DFT results

r2SCAN run on GaCr5S8 (gallium chromium sulfide) in Cm finished: ΔE to next VB (same spin) = 0.10 eV
r2SCAN with HSE06 band edges run on Ba3Sc4O9 (barium scandium oxide) in R-3m, N_{O}, site 18h at 0.16 0.84 0.78 finished: (+/2+) CTL above the VBM = 1.26 eV, (+/2+) CTL below the CBM = 3.69 eV
PBEsol run on Fe2ZrO5 (iron zirconium oxide) in Cmcm, neutral O_{i}, 48-atom cell finished: M_tot per cell = 0.000 Bohr magnetons, highest spin magnetic moment among all atomic sites = 3.712 Bohr magnetons
HSE06 run on Mg3ReH7 in P63/mmc, (21-30) surface, ending in half a plane of H over 2 H (out of Mg2H3), Mg2H (out of Mg2H3), half a plane of H and Mg2Re2, from the bulk band edges finished: surface ionization energy = 5.34 eV
r2SCAN+D3(BJ) run on Cs2Na2HgAs2 (cesium sodium mercury arsenide) in R-3m finished: enthalpy of formation = -0.48 eV/atom
r2SCAN run on Na2CaPbCl6 (sodium calcium lead chloride) in R3, Se_{Cl} (site 2 of 2), 1 in 18 finished: calculated largest energy gap near the Fermi level = 3.106 eV, calculated energy of the lowest unoccupied state relative to the highest occupied state = 0.890 eV
HSE06 run on Fe-Co-Ni compound Fe2Co3Ni4 in C2/m, Pd_{Ni} (next to 5 Co, 2 Fe and 5 Ni), 1 in 16 finished: mean density of states in a window of roughly ±0.4 eV centred on E_F = 0.278 states/eV per atom, degree of spin polarisation around E_F = -30.80 %, M_tot per cell = 59.52 Bohr magnetons, highest spin magnetic moment among all atomic sites = 3.296 Bohr magnetons
r2SCAN run on HfZrSb in I4/mmm finished: bare Drude plasma energy = 4.01 eV, minimum unscreened plasma energy over polarizations = 3.01 eV, lowest-energy plasmon = 17.49 eV, −Re(ε)/Im(ε) at a wavelength of 633 nm = 0.20, solar energy absorption of an opaque layer = 45 %, T_lum (film thickness 10 nm) = 32 %
r2SCAN+rVV10 run on C12H20N2O in P21 finished: shortest H–O bond length = 1.00 Å, shortest H–N bond length = 1.02 Å, shortest C–H bond length = 1.08 Å, shortest C–N bond length = 1.37 Å
r2SCAN+rVV10 with HSE06 band edges run on In2TeSe2 in I41md, V_{In} finished: (−/+) CTL above the VBM = 0.79 eV, (−/+) CTL below the CBM = 1.41 eV, (3−/−) CTL above the VBM = 1.77 eV, (3−/−) CTL below the CBM = 0.43 eV
r2SCAN run on Ta-W-Ga compound Ta6W5Ga in Immm finished: Ta 5d PDOS at E_F (states/eV/Ta atom) = 0.49, W 5d PDOS at E_F (states/eV/W atom) = 0.55, Ga 4s PDOS at E_F (states/eV/Ga atom) = 0.049, Ga 4p PDOS at E_F (states/eV/Ga atom) = 0.27
r2SCAN run on HfGe (hafnium germanide) in Fm-3m, (111) slab, half a layer of Ge termination above Hf finished: scalar surface stress ½ Tr f (positive if tensile) = 0.1 N/m
HSE06 run on scheelite-type NaNdW2O8 in I-4 (remark: 4f moments left out) finished: total magnetic moment per atom = 0.00 μ_B/atom
r2SCAN with spin–orbit coupling run on PtS2 (platinum sulfide) in R-3m, mobile holes (h⁺) (remark: The undoped crystal's own electrons and holes change the coefficient by 10 μV/K or more up to 10¹⁹ per cm³ at 900 K, and the second set's often at heavier doping and lower temperature too. Those values, of which some even have their sign reversed, hang on the gap, and on giving electrons and holes the same relaxation time. r2SCAN usually makes a gap too narrow. HSE06 gives these bands a gap of 1.55 eV) finished: Seebeck coefficient at 600 K and a carrier concentration of 1e+18 cm⁻³ = 732 uV/K, Seebeck coefficient at 600 K and a carrier concentration of 1e+19 cm⁻³ = 537 uV/K, Seebeck coefficient at 600 K and a carrier concentration of 1e+20 cm⁻³ = 338 uV/K, Seebeck coefficient at 600 K and a carrier concentration of 1e+21 cm⁻³ = 136 uV/K
r2SCAN run on Mg2AgAl in Cmcm finished: 4d-projected electron count per Ag site in the occupied bands = 9.8, barycentre of the filled part of the Ag 4d band referenced to the Fermi energy = -5.89 eV, 3p-projected electron count per Al site in the occupied bands = 3.1, barycentre of the filled part of the Al 3p band referenced to the Fermi energy = -3.41 eV
r2SCAN run on Nb-Cu-Zn compound Nb2CuZn in P4/mmm finished: Cu quadrupolar coupling constant C_Q (absolute value) = 10.9 MHz, position of the highest-frequency peak in the copper NQR spectrum = 5.47 MHz, main component V_zz of the EFG tensor at Zn = -3.53 ×10²¹ V/m², electric field gradient asymmetry η at the zinc nucleus = 0.00, Zn quadrupolar coupling constant C_Q (absolute value) = 10.4 MHz, position of the highest-frequency peak in the zinc NQR spectrum = 3.12 MHz
r2SCAN run on La2SeSF2 in P4mm finished: wavenumber of the most intense Raman band = 244 cm^-1, percentage share of the strongest Raman line in the spectrum's area = 22, Raman scattering efficiency S of the strongest mode = 97 ×10⁻⁹ per cm per sr, Raman efficiency (total) = 430 ×10⁻⁹ per cm per sr, average high-frequency dielectric constant ε_∞ = 5.52
r2SCAN+U+rVV10 run on TiICl2 in P-1 finished: in-plane conduction-band effective mass = 4.2 m_0, electron DOS effective mass = 6.0 m_0, 300 K effective density of conduction-band states N_C = 3.7e+20 cm⁻³, energy separation to the next conduction band of the same spin = 0.03 eV, separation between E_c↑ and E_c↓ = 0.60 eV, effective mass of holes = 5.1 m_0
HSE06 run on CaIrPb2 in Cmcm, -1% biaxial strain in the (001) plane finished: V/N = 23.9 Å³/atom
r2SCAN+rVV10 run on C20H24CdCl2N8 in P-1 finished: electron band mass = 5.60 m_0
HSE06 with spin–orbit coupling run on PbSb2O6-type CaSb2O6 in P-31m, free carriers (electrons) finished: Seebeck coefficient at 600 K and a carrier concentration of 1e+18 cm⁻³ = -470 uV/K, Seebeck coefficient at 600 K and a carrier concentration of 1e+19 cm⁻³ = -275 uV/K, Seebeck coefficient at 600 K and a carrier concentration of 1e+20 cm⁻³ = -108 uV/K
r2SCAN run on Ca3Cu8Zn in R3m finished: R at λ = 450 nm = 52 %, R at λ = 550 nm = 63 %, R at λ = 633 nm = 65 %, R at λ = 650 nm = 66 %
a learned potential run on Mg0.55Si0.37Ta0.08O1.318N0.115 glass finished: mass density ρ_m = 3.375 g/cm3, atomic density = 81.200 atoms/nm³, average coordination number of the cations = 4.599
r2SCAN with spin–orbit coupling run on ZB InAs, mobile holes (h⁺) (remark: The undoped crystal's own electrons and holes change the coefficient by 10 μV/K or more up to 10¹⁹ per cm³ at 300 K, up to 10¹⁹ at 600 K and up to 10²⁰ at 900 K, and the second set's often at heavier doping and lower temperature too. Those values, of which some even have their sign reversed, hang on the gap, and on giving electrons and holes the same relaxation time. r2SCAN usually makes a gap too narrow. HSE06 gives these bands a gap of 0.32 eV) finished: Seebeck coefficient at 600 K and a carrier concentration of 1e+18 cm⁻³ = -46 uV/K, Seebeck coefficient at 600 K and a carrier concentration of 1e+19 cm⁻³ = 208 uV/K, Seebeck coefficient at 600 K and a carrier concentration of 1e+20 cm⁻³ = 183 uV/K, Seebeck coefficient at 600 K and a carrier concentration of 1e+21 cm⁻³ = 78 uV/K